Q: What does r²SCAN give for C22H24S2 in #2?
A: The r2SCAN gap without the coupling is 2.81 eV.

Task: estimate the r²SCAN result for C30H36N2O2 in #2.
Answer: r2SCAN gap without the coupling 2.61 eV